DFT results

Calculations on ScTiSi (space group P4/nmm) with PBEsol+DMFT yield an electronic heat capacity coefficient γ of 7.092 mJ/(mol K²).
Calculations on Pd$_8$Sb$_2$Te (space group C2/m) with DFT (r2SCAN) yield an energy above hull of 39 meV/atom, a cohesive energy of 4.02 eV/atom, a states at Fermi level of 0.38 per eV per atom, an unenhanced Sommerfeld coefficient of 9.8 mJ/(mol K²), a density of 10.78 g/cm³ and a formation energy with spin-orbit coupling of -0.355 eV/atom.
Calculations on elpasolite Cs$_2$NaErCl$_6$ with r2SCAN+rVV10 yield an isochoric heat capacity (50 K) of 124 J/(mol K), an isochoric heat capacity (100 K) of 187 J/(mol K), an isochoric heat capacity (200 K) of 228 J/(mol K), an isochoric heat capacity (298 K) of 239 J/(mol K), an isochoric heat capacity (600 K) of 247 J/(mol K) and an isochoric heat capacity (1000 K) of 248 J/(mol K).
Calculations on Cu$_3$Ag$_2$ (space group P4/nmm) with DFT (r2SCAN) yield an energy above hull of 47 meV/atom, a cohesive energy of 3.44 eV/atom, a states at Fermi level of 0.29 per eV per atom, an unenhanced Sommerfeld coefficient of 3.45 mJ/(mol K²) and a density of 9.78 g/cm³.